Simulation summary

Bi2FeF8 in C2/m, +1.5% biaxial strain in the (001) plane by PBEsol+DMFT → largest lasting moment of a d shell in the paramagnet 3.921 μB, largest instantaneous moment of a d shell 3.931 μB
SnGa2Ba3O8 in P-3m1 by r2SCAN → formation energy -2.47 eV per atom
beta-Mn2V2O7 in C2/m by PBEsol+U → strongest infrared line 627 cm-1, strongest infrared line's intensity 3638 km/mol, total infrared intensity 14863 km/mol, highest polar longitudinal frequency 954 cm-1
Y3Sc2Al3O12 in Ia-3d by r2SCAN → strongest Raman line 361 cm-1, strongest Raman line percent of area 27, strongest Raman line efficiency 32 ×10⁻⁹ per cm per sr, total Raman efficiency 120 ×10⁻⁹ per cm per sr, mean electronic permittivity 3.66
MgK6Br8 in Fm-3m by r²SCAN+rVV10 → electrons per atom (filled shells, K 3p) 6.0, band centre from the valence band top (filled shells, K 3p) -11.47 eV, electrons per atom (filled shells, Br 4p) 5.8, band centre from the valence band top (filled shells, Br 4p) -0.63 eV
Zn3PdHf4 in P4/mmm by r2SCAN → interband ε2 (0.5 eV) 41, interband ε2 (0.75 eV) 35, interband ε2 (1 eV) 45, interband ε2 (1.25 eV) 32, interband ε2 (1.5 eV) 27, interband ε2 (2 eV) 22
HgCr2O4 in Fd-3m by Meep, on r²SCAN+U with the gap of HSE06 → wire-grid extinction ratio at 193 nm 28.8 dB, wire-grid transmittance at 193 nm 29 %
Aurivillius-phase SrBi2Ta2O9 in Cmc21, Sn on Bi's site by r²SCAN with HSE06 band edges → emission width at 300 K (hole capture at charge -1) 0.64 eV
Ga4ZnCu in I4/mcm by r2SCAN → absorption of a small sphere in water (400 to 700 nm) 5.1 μm²/μm³, absorption of a small sphere in water (700 to 1350 nm) 1.8 μm²/μm³
Pd3Ca2O5 in Cmmm by r2SCAN → net magnetic moment 0.00 μB per atom
BaMnAlF7 in C2/c by r²SCAN+U → distance to the next valence band of its spin 0.00 eV, distance to the valence top of the other spin 0.80 eV
Pt2MnHf in P4/mmm by r2SCAN → unscreened plasma energy of free electrons 2.60 eV, least unscreened plasma energy over polarisations 2.53 eV, lowest plasmon 13.62 eV, sunlight absorbed by an opaque piece 44 %, daylight through a 10 nm film 22 %, width of hyperbolic range 0.00 eV
corundum-type Ga2O3(11−20)/Au(111) interface by r²SCAN+rVV10 → spacing 2.32 Å
SnPt2LaSb in P4/nmm by HSE06 → calculated band gap with spin-orbit coupling 0.00 eV
Ca3B2N4 in Pnnm, native Ca interstitial (Ca_i), in the growth that favours it most by r²SCAN with HSE06 band edges (remark: further charges may be stable) → formation energy with Fermi level at valence band top (charge +2) -6.19 eV, formation energy with Fermi level at valence band top (charge +1) -2.74 eV, formation energy with Fermi level at valence band top (charge 0) 0.80 eV
In0.25Al0.125Ga0.625As/Al0.5Ga0.5As0.9375P0.0625 heterojunction, (001) orientation, at the in-plane lattice constant of GaAs by HSE06 + SOC → electron barrier from the first layer into the second 0.454 eV, hole barrier from the first layer into the second 0.342 eV, calculated first layer's gap 1.155 eV, calculated second layer's gap 1.951 eV
AgMn3Sn2S8 in R3m by r2SCAN → electrons per atom (filled shells, Sn 5p) 1.9, electrons per atom (filled shells, S 3p) 4.8, band centre from the Fermi level (filled shells, S 3p) -3.54 eV
Cs3Tl(SeO4)2 in P-3m1 by r2SCAN → volume 21.4 Å³ per atom
C4H5CuN2S3 in P2_1/c by r²SCAN+rVV10 → hole mass (at 9° from a) 0.70 m_e, hole mass (along b) 3.1 m_e, hole mass (at 9° from the normal to the ab plane) 5.4 m_e
Hf3TiC2Se2 in P3m1 by r2SCAN → band centre from the Fermi level (filled shells, Se 4p) -4.93 eV
AmOBr in P4/nmm by r²SCAN+rVV10 → rms displacement along one axis at 0 K (Am) 0.030 Å, rms displacement along one axis at 0 K (O) 0.056 Å, rms displacement along one axis at 0 K (Br) 0.047 Å
Ga2Hf4BC in R3m, 2 + 2 superlattice by PET-OMat-S (machine-learned potential) → formation energy -0.60 eV per atom
Sc2Ni9Ga in P4/mmm, -2.4% biaxial strain in the (001) plane by LDA (remark: doubtful) → energy relative to the unstrained cell 9.093 meV/atom, mean in-plane stress, positive in tension -5.499 GPa
Y2TeSe2 in Immm, Br-on-Se substitution (Br_Se) by r²SCAN+rVV10 with HSE06 band edges → transition level above valence band (+1/0) 2.11 eV, transition level below conduction band (+1/0) 0.03 eV